1. In2GaAlSb4 [Pmm2]: PET-MAD-S 1.6 (machine-learned potential) unit cell volume 256.2 Å³, number of formula units Z 1
2. ordered NbAs$_{0.5}$P$_{0.5}$ [Cm]: PBEsol volume of the conventional unit cell (16 atoms) 261.3 Å³, volume per atom 16.33 Å³
3. BeB7 [Ima2]: r2SCAN+rVV10 volume of the conventional unit cell (64 atoms) 478.1 Å³
4. double perovskite TaInBa$_{2}$O$_{6}$: r2SCAN+rVV10 cell volume V (Z = 4) 567.2 Å³
5. CaLaPd2As2 [P-3m1]: PET-OMat-S (machine-learned potential) conventional cell volume 133.7 Å³, number of formula units Z 1
6. cubic CrN: PBEsol (remark: not the ground state) cell volume V (Z = 4) 66.55 Å³
7. Rb2Cu2HfTe4 [C2/m]: r²SCAN conventional cell volume (Z = 2) 537.3 Å³
8. Cs$_{3}$HSe$_{2}$O$_{8}$ [C2/m]: r²SCAN cell volume V 546.8 Å³, number of atoms in the cell 28, volume per atom 19.53 Å³
9. TaLuO$_{4}$ [Cmc2$_{1}$]: PBEsol unit cell volume 312.2 Å³, number of formula units Z 4
10. Nb$_{4}$B$_{2}$PtSe [P$\bar{6}$m2]: PBEsol cell volume V (Z = 1) 116.8 Å³, volume per atom 14.60 Å³
11. In$_{2}$AgY$_{3}$ [P$\bar{3}$m1]: r²SCAN unit cell volume 309.7 Å³, number of atoms in the cell 12
12. Sm2Co3Ge5 [C2/c]: PBE conventional cell volume (40 atoms) 672.8 Å³, volume per atom 16.82 Å³
13. GaRuCa$_{2}$ [R3m]: r2SCAN+rVV10 volume of the unit cell (hexagonal axes) 332.5 Å³, number of atoms in the cell 12
14. SbTaS$_{4}$ [P$\bar{6}$m2]: rev-vdW-DF2 unit-cell volume (6 atoms) 125.9 Å³, volume per atom 20.98 Å³
15. TlLaSeTe [R3m]: PBEsol unit cell volume (hexagonal axes, Z = 3) 400.3 Å³
16. BeLiN [P2$_{1}$/c]: r²SCAN unit-cell volume 100.8 Å³, number of formula units Z 4